crystal; space group; functional; remark; result
LuVFe5Al6; Imm2; GGA-PBE; -; "conventional cell volume (26 atoms) 365.8 Å³; volume per atom 14.07 Å³"
ZnCr2O4; Fd-3m; MACE-MPA-0 (machine-learned potential); not the ground state; "conventional cell volume (Z = 8) 607.4 Å³; volume per atom 10.85 Å³"
CuAuI2; Cmme; r2SCAN+rVV10; -; "conventional cell volume 463.7 Å³; number of formula units Z 4"
AgPbF4; I4/mcm; r²SCAN; -; "conventional cell volume (Z = 4) 380.2 Å³; volume per atom 15.84 Å³"